Calculated properties

| formula | space group | method | unit-cell volume (36 atoms) [Å³] | volume per atom [Å³] |
|---|---|---|---|---|
| Ba12Pd5Ag | C2/m | r²SCAN+rVV10 | 1653 | 45.91 |